Calculated properties

With HSE06, we obtain for CuInSnS4 [Imma] a total spin moment of 0.00 μB/formula unit. With HSE06, we obtain for La2ReO5 [I4/m] a total spin moment of 0.00 μB/formula unit. Calculations on HfVP [Pnma] with PBE yield a total spin moment of 0.00 μB/formula unit. With r2SCAN+D4, we obtain for SbOF [Ama2] a total spin moment of 0.00 μB/formula unit. Calculations on CdI [P-3m1] with rev-vdW-DF2 yield a total spin moment of 0.00 μB/formula unit. With r²SCAN, we obtain for LiSr2IO6 [C2/m] a total spin moment of 0.00 μB/formula unit. With rev-vdW-DF2, we obtain for CuZnGa2Al(NH3)Se5S [Pmn21] a total spin moment of 0.00 μB/formula unit. Calculations on Sc4HfTiIn6 [I4/mmm] with LDA+SOC yield a total spin moment of 0.09 μB/formula unit. Calculations on CdMnTe2 [I-42d] with r²SCAN yield a total spin moment of 0.00 μB/formula unit. With rev-vdW-DF2, we obtain for MnCl2 [Fm-3m] (remark: not the ground state) a total spin moment of 5.00 μB/formula unit. With r2SCAN+rVV10, we obtain for InGaSb2 [I-42d] a total spin moment of 0.00 μB/formula unit. With r²SCAN, we obtain for BaCaMnCoO5 [I4/mmm] (remark: another spin order may be lower) a total spin moment of 7.00 μB/formula unit.